r2SCAN+rVV10 predicts that CaCuScTe3 (Pnma) has a Cu quadrupolar coupling magnitude of 3.69 MHz, a Cu NQR frequency ν_NQR (highest line) of 1.89 MHz, a zz component of the Sc electric-field-gradient tensor in its principal axis system of 0.82 ×10²¹ V/m², a scandium electric field gradient (EFG) asymmetry parameter of 0.77, a Sc quadrupolar coupling magnitude of 4.37 MHz and a Sc NQR frequency ν_NQR (highest line) of 0.876 MHz.